The Al–Ba complex (Al_Hf–Ba_Hf) in monoclinic hafnium(IV) oxide (space group P21/c, No. 14) was studied in HSE06 hybrid DFT (remark: the host may rearrange around Al_Hf–Ba_Hf(0); the host may rearrange around Al_Hf(+1); the host may rearrange around Ba_Hf(+1); a lower state of Ba_Hf(+1) may be missing), where its binding energy Eb (Fermi level at the host's own trapped hole's level, positive if bound) equals 1.06 eV.